Calculated properties

r2SCAN+D3(BJ) predicts that HfTaSnSe6 (P3m1) has a volume of the unit cell of 220.0 Å³ and a number of formula units Z of 1.
HISS predicts that Hf2NiSi2 (P4/mbm) has a volume of the conventional unit cell of 154.2 Å³ and a number of atoms in the cell of 10.
PBEsol predicts that CaLaPdAg (Pm) has a volume of the unit cell (Z = 1) of 100.1 Å³.
r2SCAN predicts that RbMoReAs2 (Amm2) has a unit-cell volume of 862.2 Å³, a number of atoms in the cell of 30 and a volume per atom of 28.74 Å³.
r2SCAN gives HfPdSb (P-62m) a cell volume V (9 atoms) of 175.0 Å³ and a volume per atom of 19.44 Å³.
PBEsol gives Ca2Co3Cu (R-3m) a conventional cell volume (hexagonal axes, 18 atoms) of 272.1 Å³.
PET-OMAD-S (machine-learned potential) predicts that stannite copper zinc silicon sulfide (I-42m) has a cell volume (Z = 2) of 280.6 Å³.
PET-OMat-S (machine-learned potential) predicts that Na2CoGeO4 (P-3m1) has a conventional cell volume (8 atoms) of 102.9 Å³.
PBE predicts that barium manganese arsenide (I4/mmm) has a conventional cell volume (Z = 2) of 223.9 Å³.
OFR2 predicts that Mg2PdAl (P6_3/mmc) has a unit cell volume of 141.4 Å³ and a number of atoms in the cell of 8.
HSE06+D3 gives MnFe2O2F4 (P4_2/mnm) a unit-cell volume (18 atoms) of 205.0 Å³.
rigid-ion Morse (force field) gives calcium orthogermanate (P2_1/c) a volume of the conventional unit cell of 372.0 Å³ and a number of formula units Z of 4.
HSE06+D3 predicts that Ba8Sb2Se5 (I4/mmm) has a unit cell volume of 1188 Å³ and a number of formula units Z of 2.
Stillinger-Weber (force field) predicts that Hg2ZnSTe2 (P3m1) has a unit cell volume (Z = 1) of 168.9 Å³.
r2SCAN gives HfTi2N3 (P-3m1) a unit cell volume (Z = 1) of 61.38 Å³.
PBEsol gives La2Y2ScAl3O12 (P-4) a cell volume (20 atoms) of 218.8 Å³.
r2SCAN predicts that Mo3Mn (P4/mmm) has a unit cell volume of 60.12 Å³ and a number of formula units Z of 1.
PBEsol gives A15 V3Co a unit cell volume (8 atoms) of 96.52 Å³ and a volume per atom of 12.07 Å³.
SevenNet-l3i5 (machine-learned potential) gives CrMnS2 (P4/mmm) a unit-cell volume (4 atoms) of 64.62 Å³ and a volume per atom of 16.15 Å³.
HSE06 predicts that LuTi2AlGa3 (Fmm2) has a unit cell volume of 487.9 Å³ and a number of formula units Z of 4.
r2SCAN+U gives bilayer lanthanum nickelate (Cmcm) a conventional cell volume (Z = 4) of 608.2 Å³.
optB86b-vdW gives inverse Heusler Fe2CoGa a cell volume V (Z = 4) of 183.2 Å³.
SevenNet-l3i5 (machine-learned potential) predicts that cubic lead scandium niobate (Fm-3m) has a unit-cell volume (Z = 4) of 556.4 Å³.
MACE-MPA-0 (machine-learned potential) gives rhombohedral nickel trifluoride (R-3c) a unit cell volume (hexagonal axes, 24 atoms) of 298.0 Å³ and a volume per atom of 12.42 Å³.